First-principles data

rhombohedral barium metatitanate (R3m, No. 160) / DFT (PBEsol) / magnetic moment: 0.00 μB/formula unit
KNb(AsO4)2 (R-3, No. 148) / r²SCAN+rVV10 / total spin moment: 0.00 μB/formula unit
Ti3OsSi3 (Cmcm, No. 63) / DFT (r2SCAN) / total magnetic moment per formula unit: 0.00 μB
Co4H (P-3m1) / DFT (r2SCAN) / total spin moment: 6.83 μB per formula unit
rutile manganous fluoride / r²SCAN+rVV10 / magnetic moment per formula unit: 0.00 μB
RbAlSi (P4/nmm) / DFT (r2SCAN) / total magnetic moment: 0.00 μB/formula unit
NbV4Fe5 (P4/mmm, No. 123) / WC / net magnetic moment: 1.60 μB per formula unit
Ba6Ag2In (Immm, No. 71) / DFT (r2SCAN) / magnetic moment per formula unit: 0.11 μB